{"compound": "K4Nb2S11", "space_group": "Pca21, No. 29", "method": "PBEsol", "conventional cell volume (68 atoms) [Å³]": 1735}
{"compound": "Ca3Zn3In8", "space_group": "Immm", "method": "r2SCAN", "unit cell volume [Å³]": 667.5, "number of formula units Z": 2}